Computed values

Crystal	Space group	System	experimental value	Theory	Result
triclinic Mn₃NaO₆	P1	-	-	r²SCAN	volume 11 Å³/atom
face-centered cubic Pd	-	under an applied pressure of 2 GPa	Pd (Fm-3m) at ambient pressure: C11 = 234.1 GPa (0 K, adiabatic), C12 = 175.2 GPa (280 K); Pd (fcc, Fm-3m) at ambient pressure: shear modulus = 43.5 GPa, Young's modulus = 121 GPa (293 K, dynamic)	GGA-PBEsol	density of states within about 0.2 eV of the Fermi level 2.097 states/eV per atom; mean Fermi velocity 2.989 10⁵ m/s; shear modulus (Hill average) 55.47 GPa; Young's modulus (Hill average) 153.2 GPa; elastic constant C11 257.5 GPa; elastic constant C12 192.9 GPa